DFT results

At the r2SCAN meta-GGA level, cubic NaPt3O4 (Pm-3n, cubic) shows a B0 of 220 GPa.